r²SCAN predicts that Ba3Au3Zn (space group C2/m) has a bare plasma frequency ωpl of 2.47 eV, a root-mean-square Fermi velocity of 3.35 ×10⁵ m/s, a product of electrical resistivity ρ and carrier mean free path λ of 30.4 ×10⁻¹⁶ Ω m², a minimum plasma frequency of 2.07 eV, a plasma frequency along the direction where it is highest of 2.88 eV and a figure of merit ρλ along the optimal transport axis of 24.0 ×10⁻¹⁶ Ω m².